Calculated properties

Formula, Symmetry, Case, Functional, Remark, Result
PdCaF4, No. 140, temperature: 300, "Boltzmann equation in PET-MAD, on a structure that the potential relaxed and DFT didn't", -, "coherence fraction κC/κL at 300 K (MLIP, BTE) 7 %; 4ph share of the total scattering rate of heat-carrying phonons at 300 K (phonon BTE with an ML potential) 6 %; phonon mean free path at 50% cumulative lattice thermal conductivity at 300 K (BTE, machine-learning potential) 21.9 nm"
CuPd2Sb, No. 156, -, r2SCAN meta-GGA, without LO-TO splitting, highest phonon wavenumber at q = 0 (without LO–TO splitting) 221 cm-1
Rh3TlTe2, No. 191, -, r2SCAN meta-GGA, -, ρ 10.27 g/cm³; energy relative to competing phases 192 meV/atom; cohesive energy (E_coh) 3.92 eV per atom; density of states at the Fermi level 0.99 per eV per atom
VLi2As2, No. 164, -, r2SCAN meta-GGA, the magnetic order is undecided, maximum local magnetic moment 1.57 μ_B; saturation magnetisation μ_0M_s 0.18 T; magnitude of the spin polarisation of the Fermi-level density of states 76 %; FM stabilisation energy against the most favourable competing order 0.0 meV per magnetic atom